Computed values

When the Mn-Zn-Ga compound Mn3Zn2Ga2 (C2/m, #12) is calculated with r2SCAN meta-GGA, the magnetisation μ0M is 1.19 T and the spin polarization at the Fermi level is -22 %.
When the cubic perovskite RbNiF3 (210) surface (terminated by a half-occupied layer of RbF, with NiF2 beneath, from the bulk band edges) is calculated with HSE06 hybrid DFT, the VBM depth below vacuum is 7.3 eV.
When FeO2 (Pbcn) is calculated with r2SCAN meta-GGA, the shear modulus of elasticity is 103 GPa and the Young's modulus (Y) is 264 GPa.
We ran r²SCAN+rVV10 with HSE06 band edges on Ga vacancy in MgGa2Se2S2 (R-3m) (in the growth that favours it most) (remark: further charges may be stable) and found that its defect formation energy ΔHD,q (q = -3, EF = EV) is 6.83 eV.